Computed values

Q: What does r²SCAN give for TiPdZn in P4/nmm?
A: The absolute value of eQV_zz/h at the palladium nucleus is 118 MHz, the highest pure quadrupole resonance frequency of palladium is 35.4 MHz, the Zn-site V_zz is -1.84 ×10²¹ V/m², the EFG asymmetry (Zn) is 0.00, the absolute value of eQV_zz/h at the zinc nucleus is 5.42 MHz and the highest pure quadrupole resonance frequency of zinc is 1.62 MHz.

Q: What does r²SCAN give for tetragonal SrZnGaAl2 in I4mm?
A: The absolute value of eQV_zz/h at the zinc nucleus is 5.89 MHz, the highest pure quadrupole resonance frequency of zinc is 1.77 MHz, the Ga-site V_zz is -2.59 ×10²¹ V/m², the EFG asymmetry (Ga) is 0.00, the absolute value of eQV_zz/h at the gallium nucleus is 10.7 MHz and the highest pure quadrupole resonance frequency of gallium is 5.35 MHz.

Q: What does r²SCAN give for trigonal ZrPdCuAl in P-3m1?
A: The absolute value of eQV_zz/h at the palladium nucleus is 42.6 MHz, the highest pure quadrupole resonance frequency of palladium is 12.8 MHz, the Cu-site V_zz is -0.86 ×10²¹ V/m², the EFG asymmetry (Cu) is 0.00, the absolute value of eQV_zz/h at the copper nucleus is 4.57 MHz and the highest pure quadrupole resonance frequency of copper is 2.28 MHz.

Task: estimate the r²SCAN result for HfTiInC in P-3m1.
Answer: absolute value of eQV_zz/h at the titanium nucleus 13.3 MHz, highest pure quadrupole resonance frequency of titanium 2.86 MHz, In-site V_zz -24.9 ×10²¹ V/m², EFG asymmetry (In) 0.00, absolute value of eQV_zz/h at the indium nucleus 465 MHz and highest pure quadrupole resonance frequency of indium 77.5 MHz

Q: What does r²SCAN give for KBePO4 in Pna21?
A: The absolute value of eQV_zz/h at the beryllium nucleus is 0.119 MHz, the highest pure quadrupole resonance frequency of beryllium is 0.061 MHz, the P-site V_zz is 0.49 ×10²¹ V/m² and the EFG asymmetry (P) is 0.29.

Q: What does r²SCAN+rVV10 give for monoclinic LiTl3Zr2Se6 in C2/m?
A: The absolute value of eQV_zz/h at the zirconium nucleus is 4.29 MHz and the highest pure quadrupole resonance frequency of zirconium is 1.27 MHz.

Task: estimate the r²SCAN result for thortveitite-type Mg2As2O7 in C2/m.
Answer: absolute value of eQV_zz/h at the arsenic nucleus 124 MHz and highest pure quadrupole resonance frequency of arsenic 61.9 MHz

Q: What does r²SCAN give for Hf2S in P63/mmc?
A: The absolute value of eQV_zz/h at the sulfur nucleus is 3.29 MHz and the highest pure quadrupole resonance frequency of sulfur is 1.64 MHz.

Q: What does r²SCAN give for trigonal Sr2Cu4AlSi in P-3m1?
A: The absolute value of eQV_zz/h at the aluminum nucleus is 14.4 MHz, the highest pure quadrupole resonance frequency of aluminum is 4.32 MHz, the Si-site V_zz is 1.47 ×10²¹ V/m² and the EFG asymmetry (Si) is 0.00.

Q: What does r²SCAN give for orthorhombic SrLaRu2O6 in Pmn21?
A: The absolute value of eQV_zz/h at the lanthanum nucleus is 48.7 MHz, the highest pure quadrupole resonance frequency of lanthanum is 9.78 MHz, the Ru-site V_zz is -2.23 ×10²¹ V/m², the EFG asymmetry (Ru) is 0.97, the absolute value of eQV_zz/h at the ruthenium nucleus is 24.8 MHz and the highest pure quadrupole resonance frequency of ruthenium is 6.59 MHz.

Task: estimate the r²SCAN result for hexagonal Zr5CoBi3 in P63/mcm.
Answer: absolute value of eQV_zz/h at the bismuth nucleus 203 MHz and highest pure quadrupole resonance frequency of bismuth 32.5 MHz

Q: What does r²SCAN give for orthorhombic Sc2AlGe2 in Immm?
A: The absolute value of eQV_zz/h at the aluminum nucleus is 6.47 MHz, the highest pure quadrupole resonance frequency of aluminum is 1.75 MHz, the Ge-site V_zz is 10.0 ×10²¹ V/m², the EFG asymmetry (Ge) is 0.60, the absolute value of eQV_zz/h at the germanium nucleus is 47.6 MHz and the highest pure quadrupole resonance frequency of germanium is 7.69 MHz.

Task: estimate the r²SCAN result for ABW-type LiZnPO4·H2O.
Answer: absolute value of eQV_zz/h at the zinc nucleus 7.04 MHz, highest pure quadrupole resonance frequency of zinc 2.06 MHz, P-site V_zz -0.75 ×10²¹ V/m² and EFG asymmetry (P) 0.71

Q: What does r²SCAN+rVV10 give for tetragonal LaCeCu2Bi2Sb2 in P4mm?
A: The absolute value of eQV_zz/h at the copper nucleus is 2.27 MHz, the highest pure quadrupole resonance frequency of copper is 1.13 MHz, the Bi-site V_zz is -81.7 ×10²¹ V/m², the EFG asymmetry (Bi) is 0.03, the absolute value of eQV_zz/h at the bismuth nucleus is 833 MHz and the highest pure quadrupole resonance frequency of bismuth is 139 MHz.

Q: What does r²SCAN give for monoclinic PdAu3Al in C2/m?
A: The absolute value of eQV_zz/h at the aluminum nucleus is 6.26 MHz and the highest pure quadrupole resonance frequency of aluminum is 1.74 MHz.

Q: What does r²SCAN give for La2MnRh3P4 in P-4m2?
A: The absolute value of eQV_zz/h at the manganese nucleus is 7.25 MHz and the highest pure quadrupole resonance frequency of manganese is 2.12 MHz.

Task: estimate the r²SCAN result for orthorhombic Sr2HfO4 in Pbam.
Answer: absolute value of eQV_zz/h at the hafnium nucleus 2565 MHz and highest pure quadrupole resonance frequency of hafnium 498 MHz

Q: What does r²SCAN give for Ti2MoSn in P4/mmm?
A: The absolute value of eQV_zz/h at the molybdenum nucleus is 3.21 MHz, the highest pure quadrupole resonance frequency of molybdenum is 0.964 MHz, the Sn-site V_zz is 3.85 ×10²¹ V/m² and the EFG asymmetry (Sn) is 0.00.

Q: What does r²SCAN+rVV10 give for K2TiOSe2 in C2/m?
A: The absolute value of eQV_zz/h at the oxygen nucleus is 0.555 MHz and the highest pure quadrupole resonance frequency of oxygen is 0.152 MHz.

Task: estimate the r²SCAN+rVV10 result for rhombohedral CsRbAuBr in R3m.
Answer: absolute value of eQV_zz/h at the rubidium nucleus 1.80 MHz, highest pure quadrupole resonance frequency of rubidium 0.901 MHz, Br-site V_zz 0.166 ×10²¹ V/m², EFG asymmetry (Br) 0.00, absolute value of eQV_zz/h at the bromine nucleus 1.24 MHz and highest pure quadrupole resonance frequency of bromine 0.620 MHz

Q: What does r²SCAN give for trigonal ordered CaCu2Ge0.5Si0.5 in P-3m1?
A: The absolute value of eQV_zz/h at the germanium nucleus is 24.3 MHz, the highest pure quadrupole resonance frequency of germanium is 4.04 MHz, the Si-site V_zz is 1.94 ×10²¹ V/m² and the EFG asymmetry (Si) is 0.00.

Q: What does r²SCAN+rVV10 give for monoclinic Cs2US2F2 in C2/m?
A: The absolute value of eQV_zz/h at the sulfur nucleus is 0.878 MHz, the highest pure quadrupole resonance frequency of sulfur is 0.449 MHz, the F-site V_zz is 1.81 ×10²¹ V/m² and the EFG asymmetry (F) is 0.37.

Task: estimate the r²SCAN result for orthorhombic ordered ScIn0.5Ga0.5 in Pmma.
Answer: absolute value of eQV_zz/h at the gallium nucleus 6.29 MHz and highest pure quadrupole resonance frequency of gallium 3.35 MHz

Q: What does r²SCAN+rVV10 give for tetragonal LiBiHg2S4 in I-42m?
A: The absolute value of eQV_zz/h at the bismuth nucleus is 19.4 MHz, the highest pure quadrupole resonance frequency of bismuth is 3.23 MHz, the S-site V_zz is -6.68 ×10²¹ V/m², the EFG asymmetry (S) is 0.21, the absolute value of eQV_zz/h at the sulfur nucleus is 11.2 MHz and the highest pure quadrupole resonance frequency of sulfur is 5.64 MHz.

Task: estimate the r²SCAN+rVV10 result for orthorhombic Rb2CuAlP2 in Ibam.
Answer: absolute value of eQV_zz/h at the copper nucleus 8.82 MHz, highest pure quadrupole resonance frequency of copper 4.43 MHz, Al-site V_zz 0.187 ×10²¹ V/m², EFG asymmetry (Al) 0.36, absolute value of eQV_zz/h at the aluminum nucleus 0.662 MHz and highest pure quadrupole resonance frequency of aluminum 0.194 MHz

Q: What does r²SCAN+rVV10 give for monoclinic Y6Bi2SbTe3 in C2/m?
A: The absolute value of eQV_zz/h at the antimony nucleus is 20.5 MHz and the highest pure quadrupole resonance frequency of antimony is 6.12 MHz.

Q: What does r²SCAN give for orthorhombic MgMnVS4 in Imm2?
A: The absolute value of eQV_zz/h at the vanadium nucleus is 2.58 MHz and the highest pure quadrupole resonance frequency of vanadium is 0.544 MHz.

Task: estimate the r²SCAN result for cubic Ra2MgRuO6 in Fm-3m.
Answer: absolute value of eQV_zz/h at the oxygen nucleus 3.73 MHz and highest pure quadrupole resonance frequency of oxygen 1.09 MHz

Task: estimate the r²SCAN+rVV10 result for orthorhombic Sr4BiSbO in Cmcm.
Answer: absolute value of eQV_zz/h at the antimony nucleus 50.7 MHz, highest pure quadrupole resonance frequency of antimony 14.4 MHz, O-site V_zz 4.00 ×10²¹ V/m², EFG asymmetry (O) 0.00, absolute value of eQV_zz/h at the oxygen nucleus 2.48 MHz and highest pure quadrupole resonance frequency of oxygen 0.743 MHz

Task: estimate the r²SCAN result for tetragonal ZrTaO4 in I41md.
Answer: absolute value of eQV_zz/h at the tantalum nucleus 579 MHz and highest pure quadrupole resonance frequency of tantalum 118 MHz

Q: What does r²SCAN give for orthorhombic Mg2NiRhGe2 in Ibam?
A: The absolute value of eQV_zz/h at the nickel nucleus is 5.46 MHz, the highest pure quadrupole resonance frequency of nickel is 2.73 MHz, the Rh-site V_zz is -0.68 ×10²¹ V/m², the EFG asymmetry (Rh) is 0.67, the Ge-site V_zz is -4.11 ×10²¹ V/m² and the EFG asymmetry (Ge) is 0.18.

Task: estimate the r²SCAN result for hexagonal LaPd2In in P63/mmc.
Answer: absolute value of eQV_zz/h at the indium nucleus 344 MHz and highest pure quadrupole resonance frequency of indium 57.4 MHz